Task: estimate the DFT (r2SCAN) result for PdIrO4 in P2/m.
Answer: conventional cell volume (Z = 1) 64.14 Å³

Q: What does r2SCAN+rVV10 give for zinc diiodide (ZnI₂) in P3m1?
A: The conventional cell volume (3 atoms) is 107.0 Å³.

Task: estimate the r2SCAN+rVV10 result for FO₇Ta₃ in Amm2.
Answer: conventional cell volume 312.6 Å³ and number of formula units Z 2

Task: estimate the GFN1-xTB (tight binding) result for C₂Ge₃ in Imm2.
Answer: conventional cell volume (20 atoms) 299.3 Å³

Q: What does DFT (r2SCAN) give for CuGaMg in Cmcm?
A: The conventional cell volume is 368.2 Å³ and the number of formula units Z is 8.

Task: estimate the PET-OMAD-S+D3(BJ) (machine-learned potential) result for vanadium(V) oxide (V₂O₅) in C2/m.
Answer: conventional cell volume 156.0 Å³ and number of atoms in the cell 14

Task: estimate the DFT (r2SCAN) result for KPd3HgSe2 in R-3m.
Answer: conventional cell volume (hexagonal axes, Z = 3) 515.6 Å³ and volume per atom 24.55 Å³

Q: What does DFT (PBEsol) give for AcLuNa₂Se₄ in P2/m?
A: The conventional cell volume (Z = 1) is 215.3 Å³.